| compound | space group | method | result |
|---|---|---|---|
| PbBe2Ge2 | No. 129 | DFT (PBEsol) | cell volume 167.5 Å³; number of formula units Z 2 |
| KAsO2 | Pbcm | r2SCAN+rVV10 | unit cell volume 277.4 Å³; number of atoms in the cell 16 |
| Cu3Ni3Sn2 | No. 6 | DFT (PBEsol) | volume of the conventional unit cell (8 atoms) 104.2 Å³; volume per atom 13.03 Å³ |
| LiBaScSe3 | No. 63 | DFT (r2SCAN) | cell volume (24 atoms) 591.1 Å³; volume per atom 24.63 Å³ |
| Pt2Ga | P-62m | DFT (LDA) | conventional cell volume 130.1 Å³; number of atoms in the cell 9; volume per atom 14.45 Å³ |
| AlB2N2P | P3m1 | DFT (PBEsol) | cell volume V (Z = 1) 57.04 Å³ |
| Ba2Mg6AgAl | No. 166 | DFT (r2SCAN) | unit cell volume (hexagonal axes, Z = 3) 891.3 Å³ |
| Fe2Co4AgSi | No. 166 | PET-OMat-S (machine-learned potential) | unit-cell volume (hexagonal axes) 284.1 Å³; number of atoms in the cell 24 |
| HfTiS3Se | No. 8 | HSE06+D3(BJ) | unit cell volume (12 atoms) 243.0 Å³ |
| Pd3Ni3Ag2AuSn6 | R3 | DFT (r2SCAN) | unit cell volume (hexagonal axes, Z = 3) 813.7 Å³; volume per atom 18.08 Å³ |
| Cs2AlGaF8 | No. 139 | PET-MAD-S 1.6+D3(BJ) (machine-learned potential) | unit cell volume 368.7 Å³; number of formula units Z 2 |
| cesium silver antimony iodide (Cs2AgSbI6) | No. 123 | LAK | unit-cell volume 462.6 Å³; number of formula units Z 1 |
| ZrNiSi2 | P4/mmm | revPBE | unit cell volume 59.22 Å³; number of formula units Z 1; volume per atom 14.80 Å³ |
| ZnIn2GeN4 | No. 121 | DFT (PBEsol) | cell volume (16 atoms) 213.0 Å³ |
| L12-ordered Au3Cu | - | DFT (PBEsol) | volume of the unit cell 62.80 Å³; number of formula units Z 1 |
| TiTaRu2 | No. 123 | PET-MAD-S 1.6 (machine-learned potential) | cell volume V 61.02 Å³; number of formula units Z 1; volume per atom 15.26 Å³ |